First-principles data

Formula	Symmetry	Case	Functional	Result
MgAuSb	F-43m	121Sb Mössbauer spectrum	r2SCAN	chemical isomer shift of antimony with respect to InSb 0.33 mm/s; antimony nuclear quadrupole coupling e²Qq 0.00 mm/s
SrC2O2N2	R3c	interstitial H	HSE06	(+/−) defect level above the top of the valence band 3.44 eV; (+/−) defect level below the bottom of the conduction band 1.94 eV
Li8Sm7Ge10	Cmmm	-	r2SCAN	single-crystal elastic constant C11 108 GPa; single-crystal elastic constant C12 26.8 GPa; single-crystal elastic constant C13 46.2 GPa; single-crystal elastic constant C22 157 GPa; single-crystal elastic constant C23 25.3 GPa; single-crystal elastic constant C33 140 GPa
Sn2P	Cmcm	-	r2SCAN	B0 57 GPa
rhombohedral RbDyS2	R-3m	substitutional magnesium impurity at the dysprosium site (Mg_Dy), growth conditions most conducive to defect formation	r2SCAN+rVV10 with HSE06 band edges	formation energy in the +1 charge state with the Fermi level at the valence band maximum 1.03 eV; formation energy in the 0 charge state with the Fermi level at the valence band maximum 1.32 eV; formation energy in the -1 charge state with the Fermi level at the valence band maximum 1.94 eV
Rh (110)	-	top layer Rh, then Rh	r2SCAN	Rh surface-atom displacement along the outward normal, referenced to the slab center -0.12 Å
tetragonal Tl2OsO6	P4_2/mnm	-	PBE0	magnetic moment per atom 0.00 Bohr magnetons per atom
hexagonal ScTaB4	P6/mmm	-	r2SCAN	ε1 at 633 nm 2.1; imaginary dielectric function ε2(633 nm) 23